DFT results

Fe(SO4)2 [C2/m] by r2SCAN+U+rVV10 -> unit cell volume (Z = 2) 263.3 Å³
Zr3GaC [Pm-3m] by PET-MAD-S 1.6 (machine-learned potential) -> conventional cell volume 91.54 Å³, number of formula units Z 1, volume per atom 18.31 Å³
TaIr [Cmmm] by GGA-PBEsol -> unit-cell volume 125.9 Å³, number of formula units Z 4, volume per atom 15.74 Å³
InGa3ScAlN6 [R3] by r²SCAN -> conventional cell volume (hexagonal axes) 444.5 Å³, number of formula units Z 3